MoGaGe (P3$_{2}$12, #153); r2SCAN meta-GGA; mean imaginary dielectric constant ε₂ due to interband transitions at wavelengths of 800 to 2500 nm: 17
HfRh$_{6}$As$_{4}$ (P$\bar{6}$m2, #187); r2SCAN meta-GGA; mean imaginary dielectric constant ε₂ due to interband transitions at wavelengths of 800 to 2500 nm: 27
Zr$_{2}$TiIr$_{3}$ (Immm, #71); r2SCAN meta-GGA; mean imaginary dielectric constant ε₂ due to interband transitions at wavelengths of 800 to 2500 nm: 32
Sc3Rh2Zn (P4/mmm); r2SCAN meta-GGA; mean imaginary dielectric constant ε₂ due to interband transitions at wavelengths of 800 to 2500 nm: 28
IrPtGe2 (Pmn21); r2SCAN meta-GGA; mean imaginary dielectric constant ε₂ due to interband transitions at wavelengths of 800 to 2500 nm: 9.9
Y$_{2}$GaSi$_{2}$ (Immm, #71); r2SCAN meta-GGA; mean imaginary dielectric constant ε₂ due to interband transitions at wavelengths of 800 to 2500 nm: 24
IrPd3Pt12 (P4/mmm); r2SCAN meta-GGA; mean imaginary dielectric constant ε₂ due to interband transitions at wavelengths of 800 to 2500 nm: 66
Zr$_{2}$RhGe$_{2}$ (P4/mbm, #127); r2SCAN meta-GGA; mean imaginary dielectric constant ε₂ due to interband transitions at wavelengths of 800 to 2500 nm: 25
La$_{2}$Pd$_{3}$Al$_{9}$ (Cmcm, #63); r2SCAN meta-GGA; mean imaginary dielectric constant ε₂ due to interband transitions at wavelengths of 800 to 2500 nm: 31
Sc$_{2}$IrPt$_{3}$Ge$_{4}$ (P$\bar{4}$m2, #115); r2SCAN meta-GGA; mean imaginary dielectric constant ε₂ due to interband transitions at wavelengths of 800 to 2500 nm: 24
NbWSi$_{4}$ (C2/m, #12); r2SCAN meta-GGA; mean imaginary dielectric constant ε₂ due to interband transitions at wavelengths of 800 to 2500 nm: 14
Ta$_{5}$Ga$_{3}$ (I4/mcm, #140); r2SCAN meta-GGA; mean imaginary dielectric constant ε₂ due to interband transitions at wavelengths of 800 to 2500 nm: 28
Y$_{4}$Ag$_{2}$InAl (R$\bar{3}$m, #166); r2SCAN meta-GGA; mean imaginary dielectric constant ε₂ due to interband transitions at wavelengths of 800 to 2500 nm: 30
ScNiIr (Imma, #74); r2SCAN meta-GGA; mean imaginary dielectric constant ε₂ due to interband transitions at wavelengths of 800 to 2500 nm: 49
YTaIr (Imma); r2SCAN meta-GGA; mean imaginary dielectric constant ε₂ due to interband transitions at wavelengths of 800 to 2500 nm: 32
LaAu3Si2 (C2/m); r2SCAN meta-GGA; mean imaginary dielectric constant ε₂ due to interband transitions at wavelengths of 800 to 2500 nm: 35
Y$_{2}$Ni$_{3}$AlGe$_{4}$ (P$\bar{4}$m2, #115); r2SCAN meta-GGA; mean imaginary dielectric constant ε₂ due to interband transitions at wavelengths of 800 to 2500 nm: 24
Ti$_{6}$C$_{5}$O (C2/m, #12); r2SCAN meta-GGA; mean imaginary dielectric constant ε₂ due to interband transitions at wavelengths of 800 to 2500 nm: 13
Ti2V2C3 (C2/m); r2SCAN meta-GGA; mean imaginary dielectric constant ε₂ due to interband transitions at wavelengths of 800 to 2500 nm: 33
CaAu$_{2}$Ge (Cmcm, #63); r2SCAN meta-GGA; mean imaginary dielectric constant ε₂ due to interband transitions at wavelengths of 800 to 2500 nm: 33
NbMn$_{2}$Al$_{5}$ (I4/mmm, #139); r2SCAN meta-GGA; mean imaginary dielectric constant ε₂ due to interband transitions at wavelengths of 800 to 2500 nm: 32
PdPt$_{2}$Cu$_{5}$ (I4/mmm, #139); r2SCAN meta-GGA; mean imaginary dielectric constant ε₂ due to interband transitions at wavelengths of 800 to 2500 nm: 36
Pt$_{5}$Cu$_{2}$Al (Pbam, #55); r2SCAN meta-GGA; mean imaginary dielectric constant ε₂ due to interband transitions at wavelengths of 800 to 2500 nm: 66
ZrPt$_{6}$Cd (P4/mmm, #123); r2SCAN meta-GGA; mean imaginary dielectric constant ε₂ due to interband transitions at wavelengths of 800 to 2500 nm: 33